Simulation summary

[r2SCAN] Cs2CaH4 (space group I4/mmm): atomic volume = 23.4 A^3/atom
[r2SCAN] titanium antimonide (Ti4Sb) (space group Imma, #74): atomic volume = 17.5 A^3/atom